Q: What does r2SCAN give for Zr3Rh2PdZnIn2 in Amm2?
A: The elastic stiffness constant C44 is 48.2 GPa, the elastic stiffness constant C55 is 70.5 GPa and the elastic stiffness constant C66 is 64.9 GPa.